Simulation summary

With HSE, we obtain for orthorhombic GaCd2NaF8 (space group No. 65) a calculated minimum direct energy gap of 5.99 eV and a calculated band gap in the presence of spin-orbit coupling of 5.97 eV.